Simulation summary

melt-quenched amorphous ZrCu by r2SCAN (remark: a learned potential made the glass; this method failed its lab check) => total thermal conductivity (100 K) 1.96 W/(m K), total thermal conductivity (150 K) 2.74 W/(m K), total thermal conductivity (200 K) 3.48 W/(m K), total thermal conductivity (250 K) 4.21 W/(m K), total thermal conductivity (400 K) 6.38 W/(m K), total thermal conductivity (500 K) 7.86 W/(m K)